Simulation summary

Task: estimate the DFT-r2SCAN result for In9 Sc1 Y2 (P4/mmm).
Answer: absorption of a small sphere in water (400 to 700 nm) 13 μm²/μm³ and absorption of a small sphere in water (700 to 1350 nm) 3.5 μm²/μm³

Task: estimate the DFT-r2SCAN result for Ga1 Re4 Ti5 (P4/mmm).
Answer: absorption of a small sphere in water (400 to 700 nm) 9.6 μm²/μm³ and absorption of a small sphere in water (700 to 1350 nm) 5.6 μm²/μm³

Q: What does DFT-r2SCAN give for Ba1 Hg1 Sn1 (P63/mmc)?
A: The absorption of a small sphere in water (400 to 700 nm) is 17 μm²/μm³ and the absorption of a small sphere in water (700 to 1350 nm) is 4.8 μm²/μm³.

Q: What does DFT-r2SCAN give for Mn1 Nb1 Ta1 W1 (F-43m)?
A: The absorption of a small sphere in water (400 to 700 nm) is 8.9 μm²/μm³ and the absorption of a small sphere in water (700 to 1350 nm) is 4.4 μm²/μm³.

Q: What does DFT-r2SCAN give for SrCo2Ga (R-3m)?
A: The absorption of a small sphere in water (400 to 700 nm) is 22 μm²/μm³ and the absorption of a small sphere in water (700 to 1350 nm) is 6.7 μm²/μm³.